Formula	Space group	Theory	Result	lab value
NbCrPbO$_6$	#163	r²SCAN+U	energy above the convex hull 103 meV per atom; density 7.02 g/cm3; spin-orbit-corrected formation energy per atom -2.133 eV atom⁻¹	-
BiRbCl$_4$	#15	r²SCAN+rVV10	energy above the convex hull 51 meV per atom; cohesive energy 3.03 eV atom⁻¹; density 3.54 g/cm3; spin-orbit-corrected formation energy per atom -1.521 eV atom⁻¹	-
NpBi$_3$Rb$_3$S$_8$	#166	r²SCAN+rVV10	energy above the convex hull 0.0 meV per atom; cohesive energy 3.77 eV atom⁻¹; density 5.10 g/cm3; spin-orbit-corrected formation energy per atom -1.049 eV atom⁻¹	-
MgSr$_2$P$_2$	#36	r²SCAN+rVV10	energy above the convex hull 0.0 meV per atom; cohesive energy 3.80 eV atom⁻¹; density 3.26 g/cm3	-
SrCr$_2$Se$_4$O$_{12}$	#10	r²SCAN+U	energy above the convex hull 0.0 meV per atom; density 4.35 g/cm3	-
BiTl$_5$S$_4$	#12	r²SCAN+rVV10	energy above the convex hull 22 meV per atom; cohesive energy 3.10 eV atom⁻¹; density 7.93 g/cm3; spin-orbit-corrected formation energy per atom -0.346 eV atom⁻¹	-
Sr$_3$H$_5$Br	#63	r2SCAN meta-GGA	energy above the convex hull 22 meV per atom; cohesive energy 3.01 eV atom⁻¹; density 3.71 g/cm3	-
PbMn2F8	I-42m	r²SCAN+U	energy above the convex hull 0.0 meV per atom; density 5.25 g/cm3; spin-orbit-corrected formation energy per atom -2.700 eV atom⁻¹	-
V$_3$OF$_{11}$	#1	r²SCAN+U+rVV10	energy above the convex hull 35 meV per atom; density 3.50 g/cm3	-
C$_{14}$H$_{12}$O$_2$	#2	r²SCAN+rVV10	energy above the convex hull 191 meV per atom; cohesive energy 5.19 eV atom⁻¹; density 1.45 g/cm3	-
Cs2NaRhH6	P-3m1	r2SCAN meta-GGA	energy above the convex hull 0.0 meV per atom; cohesive energy 2.60 eV atom⁻¹; density 3.41 g/cm3	-
AgGd$_3$SiS$_7$	#173	r2SCAN meta-GGA	energy above the convex hull 0.0 meV per atom; cohesive energy 5.06 eV atom⁻¹; density 5.47 g/cm3	-
Cu$_2$AgF$_5$	#11	r²SCAN+U	energy above the convex hull 40 meV per atom; density 5.47 g/cm3	-
RuO$_4$	#15	r²SCAN+rVV10	energy above the convex hull 89 meV per atom; cohesive energy 4.30 eV atom⁻¹; density 3.82 g/cm3	density 3.29 g/cm³ (monoclinic, relative density)
C22H24N4NiO8	P-1	r²SCAN+rVV10	energy above the convex hull 154 meV per atom; cohesive energy 4.98 eV atom⁻¹; density 1.63 g/cm3	-
AgScS2	P3m1	r2SCAN meta-GGA	energy above the convex hull 0.0 meV per atom; cohesive energy 4.63 eV atom⁻¹; density 4.31 g/cm3	-
TiS$_2$	#194	r²SCAN+rVV10	energy above the convex hull 27 meV per atom; cohesive energy 5.18 eV atom⁻¹; density 2.93 g/cm3	TiS2 (C6, P-3m1): density 3.27 g/cm³; TiS2 (CdI2 type, P-3m1): cohesive energy 326.2 kcal/mol
C$_{14}$H$_6$Cl$_2$CuN$_2$O$_8$	#2	r²SCAN+rVV10	energy above the convex hull 443 meV per atom; cohesive energy 5.15 eV atom⁻¹; density 1.95 g/cm3	-
MnCeKTe$_3$	#63	r²SCAN+rVV10	energy above the convex hull 11 meV per atom; cohesive energy 4.00 eV atom⁻¹; density 4.90 g/cm3; spin-orbit-corrected formation energy per atom -1.281 eV atom⁻¹	-
V$_2$HfBaO$_8$	#164	r2SCAN meta-GGA	energy above the convex hull 0.0 meV per atom; cohesive energy 6.47 eV atom⁻¹; density 4.55 g/cm3; spin-orbit-corrected formation energy per atom -3.099 eV atom⁻¹	-
VTiInF$_6$	#15	r²SCAN+U	energy above the convex hull 75 meV per atom; density 3.56 g/cm3	-
PuTlK$_2$O$_6$	#225	r2SCAN meta-GGA	energy above the convex hull 9 meV per atom; cohesive energy 4.33 eV atom⁻¹; density 6.82 g/cm3; spin-orbit-corrected formation energy per atom -1.970 eV atom⁻¹	-
C20H18F4N2NiO6	P-1	r²SCAN+rVV10	energy above the convex hull 294 meV per atom; cohesive energy 4.96 eV atom⁻¹; density 1.71 g/cm3	-
PuMgRbCl$_6$	#163	r²SCAN+rVV10	energy above the convex hull 52 meV per atom; cohesive energy 3.93 eV atom⁻¹; density 3.35 g/cm3; spin-orbit-corrected formation energy per atom -2.335 eV atom⁻¹	-
CaHF	#216	r2SCAN meta-GGA	energy above the convex hull 24 meV per atom; cohesive energy 4.20 eV atom⁻¹; density 2.50 g/cm3	-
AuFr$_4$I$_3$	#65	r²SCAN+rVV10	energy above the convex hull 79 meV per atom; density 5.37 g/cm3; spin-orbit-corrected formation energy per atom -1.277 eV atom⁻¹	-
UCdCsBr$_6$	#149	r²SCAN+U	energy above the convex hull 36 meV per atom; density 4.15 g/cm3	-
MgCd5Cl12	C2/m	r²SCAN+rVV10	energy above the convex hull 4 meV per atom; cohesive energy 2.90 eV atom⁻¹; density 3.85 g/cm3	-
CsCmNb$_2$O$_7$	#26	r2SCAN meta-GGA	energy above the convex hull 14 meV per atom; cohesive energy 6.42 eV atom⁻¹; density 6.70 g/cm3; total magnetization 0.00 μB per formula unit; spin-orbit-corrected formation energy per atom -3.034 eV atom⁻¹	-
PtLa$_6$O$_{12}$	#148	r2SCAN meta-GGA	energy above the convex hull 51 meV per atom; cohesive energy 6.36 eV atom⁻¹; density 6.63 g/cm3; spin-orbit-corrected formation energy per atom -3.035 eV atom⁻¹	-
C$_6$H$_6$O$_3$	#2	r²SCAN+rVV10	energy above the convex hull 260 meV per atom; cohesive energy 4.97 eV atom⁻¹; density 1.61 g/cm3	-
SnSrF$_6$	#149	r2SCAN meta-GGA	energy above the convex hull 20 meV per atom; cohesive energy 4.61 eV atom⁻¹; density 3.89 g/cm3; spin-orbit-corrected formation energy per atom -3.312 eV atom⁻¹	-